{"compound": "zinc-blende MgTe", "method": "DFT-r2SCAN", "volume of the conventional unit cell (8 atoms) [Å³]": 270.3}
{"compound": "TiNb₄", "space_group": "C2/m, no. 12", "method": "DFT-PBEsol", "volume of the conventional unit cell [Å³]": 172.9, "number of formula units Z": 2, "volume per atom [Å³]": 17.29}
{"compound": "Sr₈Sb₅I", "space_group": "I-4, no. 82", "method": "r²SCAN+rVV10", "volume of the conventional unit cell [Å³]": 996.5, "number of atoms in the cell": 28, "volume per atom [Å³]": 35.59}
{"compound": "KHfTa₂N₄", "space_group": "P-3m1, no. 164", "method": "DFT-PBEsol", "volume of the conventional unit cell [Å³]": 96.72, "number of atoms in the cell": 8}